GeSiO<sub>4</sub> (space group P3<sub>1</sub>21) was studied in DFT-r2SCAN, where its unit cell volume equals 234.5 Å³ and its number of formula units Z equals 3.

Within DFT-r2SCAN, Mn<sub>4</sub>AlC<sub>2</sub>As (space group P-6m2) (remark: doubtful) is found to have a unit cell volume of 91.09 Å³, a number of formula units Z of 1 and a volume per atom of 11.39 Å³.